DFT results

compound  space group  system  theory  remark  result
zinc-blende ZnSe  F-43m  Se on Zn's site, in the growth that favours it most  r2SCAN with HSE06 band edges  -  E_f(q = +2, E_F = E_VBM) 0.91 eV; E_f(q = +1, E_F = E_VBM) 1.12 eV; E_f(q = 0, E_F = E_VBM) 1.79 eV; E_f(q = -1, E_F = E_VBM) 3.58 eV; E_f(q = -2, E_F = E_VBM) 5.49 eV
cubic lithium hydride  Fm-3m  zinc dopant on a lithium site, optimal growth conditions for forming the defect  r2SCAN with HSE06 band edges  further charges may be stable  E_f(q = +1, E_F = E_VBM) -0.99 eV; E_f(q = -1, E_F = E_VBM) 6.87 eV
hexagonal CaCuSb  P63/mmc  antimony self-interstitial, optimal growth conditions for forming the defect  r2SCAN with HSE06 band edges  further charges may be stable  E_f(q = 0, E_F = E_VBM) 2.04 eV; E_f(q = -1, E_F = E_VBM) 2.05 eV; E_f(q = -2, E_F = E_VBM) 2.42 eV; E_f(q = -3, E_F = E_VBM) 2.98 eV
triclinic sodium metaphosphate  P-1  nitrogen dopant on an oxygen site, 2i, frac. coords. 0.13 0.91 0.24, growth conditions minimizing the defect's E_form  r2SCAN with HSE06 band edges  further charges may be stable  E_f(q = 0, E_F = E_VBM) 2.06 eV; E_f(q = -1, E_F = E_VBM) 4.65 eV
orthorhombic ordered MgGe0.5Si0.5N2  Pmn21  manganese dopant on a magnesium site, optimal growth conditions for forming the defect  r2SCAN with HSE06 band edges  -  E_f(q = -1, E_F = E_VBM) 5.49 eV
orthorhombic Sr3In2P4  Pnnm  phosphorus-on-indium antisite defect, optimal growth conditions for forming the defect  r2SCAN+rVV10 with HSE06 band edges  further charges may be stable  E_f(q = +2, E_F = E_VBM) 0.54 eV; E_f(q = 0, E_F = E_VBM) 1.81 eV; E_f(q = -1, E_F = E_VBM) 3.03 eV; E_f(q = -2, E_F = E_VBM) 4.10 eV
KAuSe  Cmcm  Ba on K's site, in the growth that favours it most  r2SCAN+rVV10 with HSE06 band edges  -  E_f(q = +1, E_F = E_VBM) -0.11 eV; E_f(q = -1, E_F = E_VBM) 4.47 eV
Sr2SnS4  Ama2  N on S's site, site 4b at 0.25 0.07 0.81, in the growth that favours it most  r2SCAN+rVV10 with HSE06 band edges  -  E_f(q = +2, E_F = E_VBM) 1.89 eV; E_f(q = 0, E_F = E_VBM) 3.57 eV; E_f(q = -1, E_F = E_VBM) 5.05 eV
orthorhombic barium metaniobate  Pbam  potassium dopant on a barium site, optimal growth conditions for forming the defect  r2SCAN with HSE06 band edges  -  E_f(q = -1, E_F = E_VBM) 2.22 eV
monoclinic ordered Ga0.25Al0.75N  Cm  oxygen dopant on a nitrogen site, Wyckoff position 2a at (0.44, 0, 0.76), chemical potentials most favourable to the defect  r2SCAN with HSE06 band edges  -  E_f(q = +1, E_F = E_VBM) -2.01 eV; E_f(q = -1, E_F = E_VBM) 6.79 eV
β-B2O3  Cmc21  Be on B's site, in the growth that favours it most  r2SCAN with HSE06 band edges  -  E_f(q = 0, E_F = E_VBM) 2.14 eV; E_f(q = -1, E_F = E_VBM) 3.84 eV
orthorhombic ordered Mg0.25Cd0.75Te  Amm2  tellurium-on-cadmium antisite defect, Wyckoff position 2a at (0, 0, 0.5), chemical potentials most favourable to the defect  r2SCAN+rVV10 with HSE06 band edges  -  E_f(q = +2, E_F = E_VBM) 0.83 eV; E_f(q = +1, E_F = E_VBM) 1.07 eV; E_f(q = 0, E_F = E_VBM) 1.63 eV; E_f(q = -1, E_F = E_VBM) 3.01 eV; E_f(q = -2, E_F = E_VBM) 4.54 eV
monoclinic NaSbS2  C2/c  Sb on S's site, in the growth that favours it most  r2SCAN with HSE06 band edges  -  E_f(q = +3, E_F = E_VBM) 1.23 eV; E_f(q = +2, E_F = E_VBM) 1.59 eV; E_f(q = 0, E_F = E_VBM) 1.92 eV; E_f(q = -1, E_F = E_VBM) 2.19 eV
monoclinic GeP  C2/m  S on P's site, site 4i at 0.04 0 0.33, in the growth that favours it most  r2SCAN+rVV10 with HSE06 band edges  further charges may be stable  E_f(q = +1, E_F = E_VBM) 0.39 eV; E_f(q = 0, E_F = E_VBM) 1.11 eV; E_f(q = -1, E_F = E_VBM) 1.81 eV
orthorhombic BaGaF5  P212121  silicon dopant on a gallium site, optimal growth conditions for forming the defect  r2SCAN with HSE06 band edges  further charges may be stable  E_f(q = +1, E_F = E_VBM) -5.09 eV; E_f(q = 0, E_F = E_VBM) 1.40 eV; E_f(q = -1, E_F = E_VBM) 10.48 eV
olivine-type Mg2GeSe4  -  selenium-on-germanium antisite defect, optimal growth conditions for forming the defect  r2SCAN with HSE06 band edges  further charges may be stable  E_f(q = +1, E_F = E_VBM) 1.08 eV; E_f(q = 0, E_F = E_VBM) 1.75 eV; E_f(q = -1, E_F = E_VBM) 3.44 eV; E_f(q = -2, E_F = E_VBM) 5.43 eV
ZnRh2Se4  Fd-3m  Zn on Rh's site, in the growth that favours it most  r2SCAN with HSE06 band edges  further charges may be stable  E_f(q = 0, E_F = E_VBM) 1.09 eV; E_f(q = -1, E_F = E_VBM) 1.61 eV
brownmillerite Sr2ScGaO5  -  hydrogen interstitial, optimal growth conditions for forming the defect  r2SCAN with HSE06 band edges  -  E_f(q = +1, E_F = E_VBM) -1.39 eV; E_f(q = -1, E_F = E_VBM) 4.29 eV
rhombohedral scandium carbodiimide  R-3c  zinc dopant on a scandium site, in equilibrium with the host's decomposition products  r2SCAN with HSE06 band edges  further charges may be stable  E_f(q = 0, E_F = E_VBM) 2.54 eV; E_f(q = -1, E_F = E_VBM) 3.56 eV
BaB2Se4  Cc  Nd on Ba's site, in the growth that favours it most  r2SCAN+rVV10 with HSE06 band edges  -  E_f(q = +1, E_F = E_VBM) 0.21 eV; E_f(q = 0, E_F = E_VBM) 2.30 eV; E_f(q = -1, E_F = E_VBM) 4.74 eV
ZnSnAsP  I212121  Li on Zn's site, in the growth that favours it most  r2SCAN with HSE06 band edges  -  E_f(q = 0, E_F = E_VBM) 0.96 eV; E_f(q = -1, E_F = E_VBM) 0.98 eV
Lu(SeO3)F  P21/m  interstitial F, in the growth that favours it most  r2SCAN with HSE06 band edges  -  E_f(q = +1, E_F = E_VBM) 0.64 eV; E_f(q = 0, E_F = E_VBM) 1.47 eV; E_f(q = -1, E_F = E_VBM) 2.77 eV
polar orthorhombic hafnia  Pca21  boron dopant on an oxygen site, Wyckoff position 4a at (0.13, 0.43, 0.36), chemical potentials most favourable to the defect  r2SCAN with HSE06 band edges  further charges may be stable  E_f(q = -3, E_F = E_VBM) 18.47 eV
tetragonal ordered In0.5Al0.5P  I-42d  phosphorus vacancy, optimal growth conditions for forming the defect  r2SCAN with HSE06 band edges  further charges may be stable  E_f(q = -3, E_F = E_VBM) 9.36 eV